* ζ-dimanganese nitride: r2SCAN meta-GGA elastic compliance constant s11 at T = 0 K 5.50 1/TPa, elastic compliance constant s22 at T = 0 K 5.30 1/TPa, elastic compliance constant s33 at T = 0 K 5.37 1/TPa, elastic compliance constant s12 at T = 0 K -1.43 1/TPa, elastic compliance constant s13 at T = 0 K -0.80 1/TPa, elastic compliance constant s23 at T = 0 K -1.20 1/TPa
* zirconium silicate [I41/amd]: r2SCAN meta-GGA combined compliance S11 + S12 (0 K) 2.68 1/TPa, elastic compliance constant s13 at T = 0 K -0.87 1/TPa, elastic compliance constant s33 at T = 0 K 2.69 1/TPa